Computed values

Q: What does r²SCAN give for La2Mg3Ni2Zn (Cm)?
A: The reflectance (450 nm) is 60 %, the reflectance (550 nm) is 61 %, the reflectance (633 nm) is 60 % and the reflectance (650 nm) is 59 %.

Q: What does r²SCAN give for AuZn2 (Cmcm)?
A: The colour CIELAB (L*) is 85, the colour CIELAB (a*) is 3, the colour CIELAB (b*) is 2 and the colour CIELAB (C*) is 3.

Q: What does r2SCAN+rVV10 give for a vertical GeS/CdI2 heterostructure of monolayers?
A: The binding energy is 13.1 meV/Å², the spacing is 3.52 Å and the interface dipole is 0.114 eV.

Task: estimate the r²SCAN result for Nb2Zn (P42/mnm).
Answer: unscreened plasma energy of free electrons 2.54 eV, least unscreened plasma energy over polarisations 2.31 eV, lowest plasmon 18.30 eV, plasmonic quality −ε1/ε2 at 633 nm 0.38, sunlight absorbed by an opaque piece 34 % and daylight through a 10 nm film 19 %

Q: What does r²SCAN give for Mo3N4 (R-3m)?
A: The calculated band gap is 0.0 eV.

Q: What does r²SCAN give for Zr2Ag3 (P4/nmm)?
A: The shear modulus is 46.3 GPa, the Young's modulus is 123 GPa, the Poisson ratio is 0.33, the density is 8.69 g/cm³, the hydrostatic bulk modulus is 119 GPa and the universal anisotropy index is 1.9.

Task: estimate the r²SCAN result for Li2Ba2In (P4/mbm).
Answer: energy of formation -0.2 eV per atom

Task: estimate the HSE06 result for MgFeO4 (P2/c).
Answer: calculated band gap 1.6 eV